Crystal	Space group	Case	Theory	Remark	Cleavage energy [J/m²]
BiSb$_{2}$GaSe$_{6}$	Cm	2D sheet, number of layers: 1	rVV10	-	0.4
MnCoNiSe$_{3}$	P2$_{1}$/m	2D sheet, number of layers: 1	rVV10	doubtful	0.5